r2SCAN, from the optical spectrum gives CsBa5Ta4Nb2O18 in #187 a Drude plasma energy ħω_p of 1.53 eV.
r2SCAN, from the optical spectrum gives Rb6GaP2 in Ibam (wavelength: 555, thickness: 200) a Drude plasma energy ħω_p of 1.60 eV.
PBEsol, from the optical spectrum gives Ta5W11 in #6 (wavelength: 633, thickness: 10) a Drude plasma energy ħω_p of 6.75 eV.
r2SCAN+rVV10, from the optical spectrum predicts that Li4Pd2GeTe in #115 has a Drude plasma energy ħω_p of 4.23 eV.